Q: What does r2SCAN+rVV10 give for RbBiH2F8 (P-1)?
A: The magnitude of C_Q(Bi) is 207 MHz, the maximum bismuth nuclear quadrupole resonance (NQR) frequency is 34.1 MHz, the V_zz(H) is 3.65 ×10²¹ V/m², the asymmetry parameter of the electric field gradient at H is 0.01, the magnitude of C_Q(H) is 0.252 MHz and the maximum hydrogen nuclear quadrupole resonance (NQR) frequency is 0.190 MHz.

Q: What does r2SCAN+U give for Sr4Fe4O11 (Cmmm) (calculated at 600 K)?
A: The phononic part of the thermal conductivity for heat flow along the crystallographic a axis is 2.0 W/m-K, the lattice contribution to the b-axis thermal conductivity is 2.0 W/m-K and the κ_L along c is 2.1 W/m-K.

Q: What does r²SCAN give for Ba3Zn9Ga2 (Immm)?
A: The V_zz(Ga) is 3.38 ×10²¹ V/m², the asymmetry parameter of the electric field gradient at Ga is 0.97, the magnitude of C_Q(Ga) is 14.0 MHz and the maximum gallium nuclear quadrupole resonance (NQR) frequency is 7.99 MHz.

Q: What does HSE06 give for Na6CdSi2 (C2/m)?
A: The theoretical min. direct gap is 0.36 eV, the theoretical SOC-corrected band gap is 0.16 eV and the theoretical minimum direct band gap with spin-orbit coupling is 0.36 eV.

Q: What does HISS give for a zinc substitutional on silver in Zr2AuAg (I4/mmm) (1 in every 8 substituted)?
A: The density of states within about 0.4 eV of the Fermi energy is 0.869 states/eV per atom.

Q: What does HSE06 give for Pb2SeTe (Fd-3m)?
A: The volume per atom is 32 A^3/atom.

Task: estimate the HSE06 result for ZnBeTe2 (P-4m2).
Answer: theoretical min. direct gap 2.81 eV

Task: estimate the r²SCAN result for LaRuRh2B (P4/mmm) (remark: metallic, and in good metals electrons carry most of the heat).
Answer: electronic thermal conductivity κ_e at 300 K estimated using the Wiedemann-Franz law 35 W/m-K, Pugh's ratio B/G 2.25, longitudinal speed of sound 5.40 km/s, shear sound velocity 2.85 km/s, average acoustic velocity 3.19 km/s, characteristic Debye temperature Θ 381 K and κ_L,min 1.0 W/m-K

Task: estimate the r²SCAN result for BaPd2In2 (P4/nmm).
Answer: crystal density 7.78 g/cm³

Q: What does r²SCAN give for SrAu6Ga (R-3m)?
A: The K_0 is 91 GPa.

Q: What does r²SCAN give for amorphous germanium-arsenic-antimony-sulfur (16 at.% Ge, 6 at.% As, 10 at.% Sb and 68 at.% S) (remark: a learned potential made the glass)?
A: The zero-frequency dielectric constant is 7.873.

Q: What does r²SCAN give for MgRh2Zn3 (P21/m)?
A: The volume per atom is 14 A^3/atom.